First-principles data

Pd$_{13}$In$_{3}$ (Amm2, No. 38)
functional: r²SCAN
N_4d(E$_{F}$) of Pd in states/(eV·Pd atom): 0.52
N_5s(E$_{F}$) of In in states/(eV·In atom): 0.11
N_5p(E$_{F}$) of In in states/(eV·In atom): 0.22

SrAgBi (Pnma, No. 62)
functional: r²SCAN+rVV10
N_4d(E$_{F}$) of Sr in states/(eV·Sr atom): 0.008
N_4d(E$_{F}$) of Ag in states/(eV·Ag atom): 0.002
N_6s(E$_{F}$) of Bi in states/(eV·Bi atom): 0.001
N_6p(E$_{F}$) of Bi in states/(eV·Bi atom): 0.011

YNi3Si2 (P63/mmc)
functional: r²SCAN
N_4d(E$_{F}$) of Y in states/(eV·Y atom): 0.87
N_3d(E$_{F}$) of Ni in states/(eV·Ni atom): 0.54
N_3p(E$_{F}$) of Si in states/(eV·Si atom): 0.32

Mn (I$\bar{4}$3m, No. 217)
functional: r²SCAN
N_3d(E$_{F}$) of Mn in states/(eV·Mn atom): 0.77